Calculated properties

Crystal	Symmetry	Functional	Result
Sn4In3P3S4	P1	r²SCAN	cell volume 716.0 Å³; number of formula units Z 2
Bi2NiCu3Au2	Amm2	HSE06	cell volume 279.9 Å³; number of formula units Z 2
Al2Ga2N3P	Cm	LDA	cell volume 204.1 Å³; number of atoms in the cell 16
Mo4WNb	Cmmm	SevenNet-0 (machine-learned potential)	cell volume (Z = 2) 196.5 Å³